[HSE06] Mg2AgAlS4 (Fmm2): cell volume = 704.2 Å³, number of formula units Z = 4, volume per atom = 22.01 Å³
[SOGGA] Zr2MoSb (P4/mmm): cell volume (4 atoms) = 78.14 Å³